Task: estimate the r2SCAN+rVV10 result for B2 C8 N8 Zn1 (space group No. 164).
Answer: lattice vibrational entropy at 50 K 38 J/(mol K), lattice vibrational entropy at 100 K 112 J/(mol K), lattice vibrational entropy at 200 K 253 J/(mol K), lattice vibrational entropy at 298 K 365 J/(mol K), lattice vibrational entropy at 600 K 606 J/(mol K) and lattice vibrational entropy at 1000 K 811 J/(mol K)

Task: estimate the r2SCAN result for Hf3Fe8Ir (space group R3m).
Answer: energy above hull (E_hull) 50 meV per atom, E_coh per atom 5.55 eV per atom, density of states at the Fermi energy 0.65 per eV per atom, Sommerfeld constant without mass enhancement 18.5 mJ/(mol K²), crystallographic density D_x 11.62 g/cc and SOC-corrected formation energy -0.262 eV per atom

Task: estimate the r2SCAN result for Pd1 Ru2 Sc3 (space group No. 123).
Answer: energy above hull (E_hull) 0.0 meV per atom, E_coh per atom 5.56 eV per atom, density of states at the Fermi energy 0.41 per eV per atom, Sommerfeld constant without mass enhancement 5.82 mJ/(mol K²) and crystallographic density D_x 7.33 g/cc

Task: estimate the PBEsol+DMFT result for MgScTi2N (space group P4/mmm).
Answer: Sommerfeld constant 8.915 mJ/(mol K²)